Crystal	Symmetry	Method	Wavelength (dip in reflectance) [nm]	Reflectance (dip in reflectance) [%]
Ba<sub>2</sub>AgAl	P2<sub>1</sub>/m	r²SCAN	400	39
MgPdCuAl	F-43m	r²SCAN	520	27
CaSc2Se3	Immm	r²SCAN	540	6
Zr<sub>5</sub>CoRu<sub>4</sub>	P4/mmm	r²SCAN	480	49
LiPtIn2	Fm-3m	r²SCAN	620	37
Ca3Pt8As	R3m	r²SCAN	580	53
BaCa2YAu4	R-3m	r²SCAN	460	29
Y<sub>2</sub>MgAg	Fm-3m	r²SCAN	480	38
SrPd4Al8	I4/mmm	r²SCAN	460	50
BaPt<sub>2</sub>ZnAl	I-4m2	r²SCAN	440	46
Ti<sub>2</sub>Ta<sub>6</sub>W	P-3m1	r²SCAN	520	42
Ru<sub>2</sub>TaAl	P4/mmm	r²SCAN	720	47
Cu<sub>6</sub>SnSi	Pmm2	r²SCAN	660	39
La<sub>2</sub>ZnGa	P4/mmm	r²SCAN	620	58
Ca<sub>2</sub>RhZn	P2<sub>1</sub>/m	r²SCAN	390	50
CaAu<sub>3</sub>Ge	I4mm	r²SCAN	690	58
Sc<sub>4</sub>Bi<sub>2</sub>SbAs	P2/m	r2SCAN+rVV10	630	41
SrScGa<sub>4</sub>	P6/mmm	r²SCAN	420	41
Hf<sub>2</sub>Au<sub>3</sub>	I4/mmm	r²SCAN	410	39
Sc6AuP2Se3	C2/m	r²SCAN	520	26
YRhSi	P4/nmm	r²SCAN	480	42
BaSrAu<sub>4</sub>	P6/mmm	r²SCAN	420	29
MgZrNiZn	F-43m	r²SCAN	580	42
Sc<sub>6</sub>Ru<sub>5</sub>Al	Immm	r²SCAN	450	41
Hf<sub>2</sub>TiRh<sub>9</sub>	P4/mmm	r²SCAN	460	51
AgMnSe<sub>2</sub>	P-3m1	r²SCAN	620	21
Hf<sub>2</sub>FeIr	P4/mmm	r²SCAN	510	44
WAl2	P6422	r²SCAN	480	27
Sc<sub>4</sub>CuAu<sub>2</sub>Ga	R-3m	r²SCAN	670	37
BaLa<sub>2</sub>Te<sub>3</sub>	Immm	r2SCAN+rVV10	560	9
Sc<sub>5</sub>Pt<sub>6</sub>Sn	Immm	r²SCAN	390	30
LaCuZn	P-6m2	r²SCAN	400	43